Formula	Symmetry	Functional	Remark	Result
RuCo2Ni2Al5	Cm	GGA-PBEsol	doubtful: it relaxed to a cell whose proportions differ from the given one's by over 8%	unit cell volume 237.8 Å³; number of atoms in the cell 20; volume per atom 11.89 Å³
CuAgAl2STe3	P1	GGA-PBEsol	-	unit cell volume 206.3 Å³; number of formula units Z 1
Ni2Co2Cu	C2/m	GGA-PBEsol	-	unit cell volume (Z = 2) 105.5 Å³; volume per atom 10.55 Å³
Co2O3	I41/amd	r²SCAN+U	-	unit cell volume (80 atoms) 784.8 Å³